Computed values

Formula  Space group  Theory  Result
tetragonal Pd$_{5}$Au$_{2}$Cu  I4/mmm, tetragonal  SevenNet-0 (machine-learned potential)  unit cell volume 250.8 Å³; number of atoms in the cell 16; volume per atom 15.67 Å³
triclinic EuB$_{2}$OF$_{6}$  P-1, triclinic  r²SCAN+rVV10  unit cell volume 221.2 Å³; number of atoms in the cell 20
InBiSe2  R3m  DFT (PBEsol)  unit cell volume (hexagonal axes, 12 atoms) 337.2 Å³
tetragonal TiZnGe  P4/nmm, tetragonal  r2SCAN meta-GGA  unit cell volume 92.64 Å³; number of atoms in the cell 6
orthorhombic Ba$_{2}$PtH$_{6}$  Cmce, orthorhombic  PET-MAD-S 1.6 (machine-learned potential)  unit cell volume (36 atoms) 516.6 Å³
tetragonal LiSc$_{4}$O$_{5}$  I4/m, tetragonal  r²SCAN+rVV10  unit cell volume (Z = 2) 208.2 Å³
monoclinic Pd$_{3}$NiGeSi$_{3}$  Pm, monoclinic  DFT (PBEsol)  unit cell volume (8 atoms) 113.8 Å³
orthorhombic KYTi$_{2}$O$_{6}$  Amm2, orthorhombic  DFT (PBE)  unit cell volume (20 atoms) 242.7 Å³
trigonal InGeO$_{3}$  P-31m, trigonal  HSE06 hybrid DFT  unit cell volume (10 atoms) 146.0 Å³
cubic tungsten trioxide  -  PET-OMAD-S (machine-learned potential)  unit cell volume (4 atoms) 55.13 Å³; volume per atom 13.78 Å³
rhombohedral In$_{2}$CTe  R-3m, rhombohedral  PET-OMAD-S (machine-learned potential)  unit cell volume (hexagonal axes, 12 atoms) 238.8 Å³
monoclinic NaPbNbTcO$_{6}$  Cm, monoclinic  HSE06 hybrid DFT  unit cell volume (20 atoms) 245.0 Å³; volume per atom 12.25 Å³
trigonal Ir$_{2}$CuAl$_{6}$  P-3m1, trigonal  rVV10  unit cell volume (9 atoms) 154.5 Å³
rhombohedral Ti$_{2}$Co$_{3}$Ag  R-3m, rhombohedral  MACE-MPA-0 (machine-learned potential)  unit cell volume (hexagonal axes, 18 atoms) 251.8 Å³; volume per atom 13.99 Å³
CuPt-ordered InGaSb2  R3m  DFT (PBEsol)  unit cell volume (hexagonal axes, 12 atoms) 379.2 Å³
monoclinic PdNiCuAg  Cm, monoclinic  SevenNet-l3i5 (machine-learned potential)  unit cell volume (Z = 2) 113.4 Å³
Rb2CaCd2O4  C2/m  r2SCAN meta-GGA  unit cell volume (Z = 2) 338.7 Å³
CuSiAsO  R3m  DFT (PBEsol)  unit cell volume (hexagonal axes, 12 atoms) 188.3 Å³; volume per atom 15.69 Å³
tetragonal Ca$_{2}$La$_{4}$Pb$_{2}$ON  I4/mmm, tetragonal  PET-OMat-S (machine-learned potential)  unit cell volume 516.6 Å³; number of formula units Z 2; volume per atom 25.83 Å³
rhombohedral Mg$_{8}$Sc$_{15}$SbO$_{32}$  R-3m, rhombohedral  r²SCAN0  unit cell volume (hexagonal axes) 2009 Å³; number of atoms in the cell 168; volume per atom 11.96 Å³
rhombohedral In$_{5}$ScN$_{6}$  R3, rhombohedral  SevenNet-l3i5 (machine-learned potential)  unit cell volume (hexagonal axes, 36 atoms) 570.6 Å³; volume per atom 15.85 Å³
cubic Pa$_{15}$WN$_{16}$  Im-3m, cubic  r2SCAN meta-GGA  unit cell volume (64 atoms) 942.7 Å³
monoclinic ordered Cd$_{2}$Zr$_{0.25}$Ti$_{0.75}$O$_{4}$  P2, monoclinic  r2SCAN meta-GGA  unit cell volume (28 atoms) 376.6 Å³
magnesium oxide  -  DFT (PBEsol)  unit cell volume (8 atoms) 74.60 Å³
As2S2O9  P21/c  r2SCAN meta-GGA  unit cell volume 767.5 Å³; number of formula units Z 4
triclinic (H$_{3}$O)Na$_{3}$(SO$_{4}$)$_{2}$·H$_{2}$O  P1, triclinic  r2SCAN meta-GGA  unit cell volume (Z = 1) 258.2 Å³
orthorhombic Ta$_{3}$MoSi$_{2}$  Fmm2, orthorhombic  MACE-MPA-0 (machine-learned potential)  unit cell volume 372.3 Å³; number of atoms in the cell 24; volume per atom 15.51 Å³
tetragonal PrNiSi  P4/nmm, tetragonal  DFT (PBEsol)  unit cell volume 107.2 Å³; number of formula units Z 2
trigonal Ta$_{3}$Nb$_{2}$CN$_{4}$  P3m1, trigonal  r2SCAN meta-GGA  unit cell volume 109.3 Å³; number of atoms in the cell 10
orthorhombic LaMg$_{5}$In$_{7}$  Imm2, orthorhombic  r2SCAN meta-GGA  unit cell volume (26 atoms) 635.4 Å³
SrAu2SnS4  I222  r2SCAN meta-GGA  unit cell volume 413.4 Å³; number of formula units Z 2
monoclinic PdPt$_{3}$Ge$_{2}$Si$_{2}$  Pm, monoclinic  PET-MAD-S 1.6 (machine-learned potential)  unit cell volume 125.8 Å³; number of atoms in the cell 8